crystal & symmetry & case & theory & remark & result \\
\hline
KMnO4 & Pnma & electrons & HSE06+SOC & The electrons are so heavy that they may hop rather than move in bands, which the calculation assumes & maximum power factor divided by relaxation time at 300 K 14 ×10¹⁰ W/(m K² s); maximum power factor divided by relaxation time at 600 K 16 ×10¹⁰ W/(m K² s); maximum power factor divided by relaxation time at 900 K 14 ×10¹⁰ W/(m K² s) \\
GeSbP & No. 6 & - & r2SCAN+rVV10 shifted to the HSE06 gap & - & n at 589 nm along the indicatrix axis 30° from the crystallographic c axis 4.46; index of refraction at 41° to the a-axis for a wavelength of 589 nm 4.32; n$_{b}$(589 nm) 4.50 \\
YSnTe & No. 129 & - & r2SCAN+rVV10 & - & R at λ = 450 nm 36 %; R at λ = 550 nm 31 %; R at λ = 633 nm 49 %; R at λ = 650 nm 50 % \\
LaScO2Te & I4mm & - & LDA & - & electron effective mass 1.42 m₀ \\
trigonal SiO$_{2}$(01$\bar{1}$1)/ZnO$_{2}$H$_{2}$(001) interface & - & - & r2SCAN+rVV10 & - & shortest nearest-neighbour distance across the interface 1.62 Å \\
ordered Ta$_{0.5}$Nb$_{0.5}$C & No. 59 & - & GGA-PBEsol & - & lowest zone-center optical phonon frequency (negative if imaginary) 115.6 cm-1 \\
BaAsN & No. 12 & - & r2SCAN+rVV10 & - & mean atomic volume 26 A^3/atom \\
Y$_{2}$FeNi & No. 123 & - & GGA-PBEsol & - & net spin moment 0.3 Bohr magnetons per atom \\